Simulation summary

| Formula | Space group | Functional | Result |
|---|---|---|---|
| GeSn2S6 | #148 | r2SCAN+D3(BJ) | volume of the unit cell (hexagonal axes) 591.2 Å³; number of formula units Z 3 |
| Ni2PtMn3Sb3 | #156 | SevenNet-0 (machine-learned potential) | unit cell volume 164.9 Å³; number of formula units Z 1 |
| B1 CaS | - | PBEsol | unit cell volume (Z = 4) 179.3 Å³; volume per atom 22.41 Å³ |
| KZnSH | R-3m | HSE06 | unit cell volume (hexagonal axes, Z = 6) 478.9 Å³; volume per atom 19.95 Å³ |
| SnAlCaN3 | #9 | HSE06 | unit cell volume 336.7 Å³; number of atoms in the cell 24; volume per atom 14.03 Å³ |
| SnInNi6 | #187 | r2SCAN | unit cell volume 100.6 Å³; number of atoms in the cell 8 |
| HfNb7N8 | P2/m | LDA | unit cell volume 168.2 Å³; number of atoms in the cell 16 |
| MgCd2Zn3O6 | P3m1 | PBEsol | cell volume 157.5 Å³; number of formula units Z 1 |
| SnCdAsSb | #9 | SevenNet-0 (machine-learned potential) | unit-cell volume (16 atoms) 521.5 Å³ |
| NbLuO4 | #141 | PBEsol | conventional cell volume (24 atoms) 334.1 Å³ |
| AgRbSe | #129 | r2SCAN | unit cell volume (6 atoms) 169.8 Å³ |
| Cu2NbZr3 | #123 | r2SCAN | unit cell volume 110.4 Å³; number of atoms in the cell 6 |
| Hg2PbMgS4 | #8 | HSE06 | cell volume 432.5 Å³; number of atoms in the cell 16 |
| SrSiF6 | #148 | r2SCAN0 | unit-cell volume (hexagonal axes) 328.6 Å³; number of atoms in the cell 24 |
| Ge2Sb2Te5 | Cm | PBEsol | volume of the unit cell (Z = 2) 538.7 Å³ |
| GaAlIn6As2Sb6 | #8 | PET-MAD-S 1.6 (machine-learned potential) | volume of the unit cell (32 atoms) 1019 Å³ |